First-principles data

Task: estimate the r²SCAN+D3(BJ) result for Sc3GaO6 (R-3).
Answer: unit cell volume (hexagonal axes, 60 atoms) 675.8 Å³ and volume per atom 11.26 Å³

Task: estimate the r²SCAN+U result for Mo₂O₁₁P₃ (C2).
Answer: unit cell volume 864.6 Å³ and number of atoms in the cell 64

Q: What does PET-OMAD-S (machine-learned potential) give for N₄Sc₃Ti₂ (R3̄m)?
A: The volume of the conventional unit cell (hexagonal axes) is 310.4 Å³, the number of formula units Z is 3 and the volume per atom is 11.49 Å³.

Q: What does PBE give for Al₂PSb (P3m1)?
A: The unit-cell volume is 100.8 Å³, the number of formula units Z is 1 and the volume per atom is 25.19 Å³.

Q: What does PBEsol give for YVO4 (I41/amd)?
A: The unit cell volume (Z = 4) is 314.1 Å³ and the volume per atom is 13.09 Å³.

Task: estimate the r2SCAN result for InOTi (Cmc2₁).
Answer: unit cell volume 2418 Å³ and number of atoms in the cell 156

Task: estimate the LDA result for SO2 (P42/mnm).
Answer: cell volume V (Z = 2) 59.67 Å³ and volume per atom 9.944 Å³

Q: What does PBEsol give for Ga₂MgN₄Pb (I4̄2m)?
A: The unit-cell volume is 209.1 Å³, the number of atoms in the cell is 16 and the volume per atom is 13.07 Å³.

Q: What does r2SCAN give for VO(PO4) (P42/mbc)?
A: The unit cell volume is 715.7 Å³ and the number of formula units Z is 8.

Q: What does WC give for CHfNZr (I4̄m2)?
A: The cell volume V (16 atoms) is 194.0 Å³ and the volume per atom is 12.13 Å³.

Task: estimate the r2SCAN result for LuRu2Ga (Fm-3m).
Answer: unit cell volume (Z = 4) 251.4 Å³

Task: estimate the r2SCAN result for Sr2Cu3Au (P6/mmm).
Answer: cell volume 275.4 Å³, number of atoms in the cell 12 and volume per atom 22.95 Å³